Simulation summary

KSb2Se4 (P-1), (001) facet, outermost layer Sb, subsurface Se, from the bulk band edges; r2SCAN+rVV10; surface electron affinity χ: 3.50 eV
ordered Mg0.4Cd0.6Te0.2S0.8 (I-4m2), (001) facet, outermost layer a half layer of Te, subsurface Cd, from the bulk band edges; r2SCAN+rVV10; surface electron affinity χ: 4.99 eV
ordered ZnSiAs0.5P1.5 (C2), (11-1) facet, outermost layer ZnP, subsurface SiP, from the bulk band edges; r²SCAN; surface electron affinity χ: 3.99 eV
AlMg2AgSe4 (I-42m), (110) facet, outermost layer AgAlSe2, subsurface Se, from the bulk band edges; HSE06; surface electron affinity χ: 3.75 eV
PtSnHfS6 (P312), sheet, N = 4 layers; rVV10; surface electron affinity χ: 5.39 eV
Hg2MgSe3 (Imm2), (100) facet, outermost layer Hg2MgSe3, subsurface Hg2MgSe3, from the bulk band edges; r2SCAN+rVV10; surface electron affinity χ: 5.33 eV
W4Gd2O15 (P-1), (010) facet, outermost layer O, subsurface O and W, from the bulk band edges; r²SCAN; surface electron affinity χ: 3.93 eV
RuBaO4F (P-1), (001) facet, outermost layer O, subsurface F, from the bulk band edges; r²SCAN; surface electron affinity χ: 5.45 eV
VMgAgO4 (Pnma), (101) facet, outermost layer O (out of Ag2VO), subsurface 2 O, Ag2V (out of Ag2VO) and V, from the bulk band edges; r²SCAN; surface electron affinity χ: 4.62 eV
cubic NaO3Cl, (110) facet, film thickness 9.3 Å; r²SCAN; surface electron affinity χ: 1.10 eV
Bi2Ba2O2Se3 (C2/m), (001) facet, outermost layer a half layer of Se, subsurface Bi, Se and O, from the bulk band edges; HSE06; surface electron affinity χ: 3.37 eV
Cd2TeSe (I-42d), (102) surface, ending in Cd over Cd2Te2Se2, from the bulk band edges; HSE06; surface electron affinity χ: 4.49 eV
WLa2O6 (Pmn21), (010) facet, film thickness 8.8 Å; BLYP; surface electron affinity χ: 2.95 eV
CaZn3C4O12 (R32), (11-23) facet, outermost layer a half layer of O, subsurface C (out of ZnC2), Ca, a half layer of O, O, O, a half layer of Zn, C, 2 O, 2 O (out of 3 O) and ZnC2, from the bulk band edges; HSE06; surface electron affinity χ: 1.36 eV
PbLiRbCl6 (P312), (11-20) facet, film thickness 13.2 Å; HSEsol; surface electron affinity χ: 5.99 eV
Na3K2SiP3 (Pnma), (101) facet, outermost layer Na, subsurface P, from the bulk band edges; r2SCAN+rVV10; surface electron affinity χ: 2.02 eV
RhNaRb2Cl6 (P-3m1), (10-10) facet, film thickness 18.0 Å; mBEEF; surface electron affinity χ: 3.42 eV
PtYSb (F-43m), (100) facet, outermost layer Pt, subsurface YSb, from the bulk band edges; HSE06; surface electron affinity χ: 3.45 eV
ordered Cd0.5Zn0.5Te (P3m1), (10-12) facet, outermost layer a half layer of Te, subsurface Cd, from the bulk band edges; r2SCAN+rVV10; surface electron affinity χ: 4.36 eV
WPO4F (C2/c), (11-1) facet, outermost layer O, subsurface P, from the bulk band edges; HSE06; surface electron affinity χ: 7.14 eV
TlTaS3 (Pnma), (100) surface, ending in Tl (out of TlS) over S, half a plane of S, Ta, TlS, S (out of TlS) and Ta, from the bulk band edges; HSE06; surface electron affinity χ: 3.58 eV
NiSi3P4 (I-42m), (001) facet, outermost layer NiSi, subsurface 2 P, from the bulk band edges; HSE06; surface electron affinity χ: 3.71 eV
PbCs2Cl6 (P-3m1), (10-10) facet, film thickness 12.6 Å; r²SCAN; surface electron affinity χ: 4.85 eV
AuAsO3 (C2/m), (100) surface, 7.3 Å film; r²SCAN; surface electron affinity χ: 5.66 eV
Ba7CaIr2O12 (R32), (01-12) surface, ending in BaCa (out of Ba3Ca) over O and O, from the bulk band edges; HSE06 (remark: The ionisation energy lies outside the usual range, so it may be wrong); surface electron affinity χ: 0.34 eV
2H-CdI2, sheet, N = 2 layers; rev-vdW-DF2; surface electron affinity χ: 4.18 eV
GaPO4 (C2221), (110) facet, outermost layer GaO, subsurface O, from the bulk band edges; HSE06; surface electron affinity χ: 3.42 eV
CrBa2O3F (P4/nmm), (100) facet, film thickness 9.8 Å; r²SCAN; surface electron affinity χ: 1.10 eV
ordered Sc0.75Al0.25N (Pmmn), (010) facet, film thickness 11.1 Å; PBEsol; surface electron affinity χ: 3.46 eV
GaHo3S6 (Cmc21), (110) facet, outermost layer S, subsurface Ho, from the bulk band edges; HSE06 (remark: 4f levels left out); surface electron affinity χ: 3.27 eV
BiS2 (P21), (001) surface, ending in Bi over S, from the bulk band edges; HSE06; surface electron affinity χ: 3.82 eV
V2Zn4O9 (P21), (001) facet, outermost layer 2 O (out of 3 O), subsurface O, V, a half layer of V, O, ZnO, O (out of 3 O) and 2 O, from the bulk band edges; HSE06; surface electron affinity χ: 5.91 eV